Computed values

Compound	Space group	Functional	Result
BaSnTe2	P21/c	HSE06	computed direct gap E_g^dir 1.98 eV; computed E_g (with SOC) 1.80 eV; computed SOC-corrected minimum direct gap 1.89 eV
scheelite ErVO4	-	r2SCAN	elastic constant C16 30.0 GPa
ZrTi2Co9	R-3m, no. 166	r2SCAN	average net Bader charge per Zr atom 1.62 e; average net Bader charge per Ti atom 1.36 e; average net Bader charge per Co atom -0.48 e
BaSn4Sb2	R-3m, no. 166	r2SCAN+rVV10	barium 5d density of states at the Fermi energy per eV per barium atom 0.29; tin 5s density of states at the Fermi energy per eV per tin atom 0.064; tin 5p density of states at the Fermi energy per eV per tin atom 0.35; antimony 5s density of states at the Fermi energy per eV per antimony atom 0.026; antimony 5p density of states at the Fermi energy per eV per antimony atom 0.17